Calculated properties

[DFT (r2SCAN)] Ti-Nb-Ga compound TiNbGa6 (P4/mmm): 3d-projected local density of states at the Fermi level per eV per titanium atom = 0.67, 4d-projected local density of states at the Fermi level per eV per niobium atom = 0.49, 4s-projected local density of states at the Fermi level per eV per gallium atom = 0.007, 4p-projected local density of states at the Fermi level per eV per gallium atom = 0.066
[DFT (r2SCAN)] HoCr2Al20 (Fd-3m) (remark: metallic, and in good metals electrons carry most of the heat): bulk-to-shear modulus ratio = 1.61, P-wave velocity VP = 6.81 km/s, shear sound velocity = 3.97 km/s, Debye velocity = 4.40 km/s, ΘD = 520 K, minimum lattice thermal conductivity = 1.3 W/m-K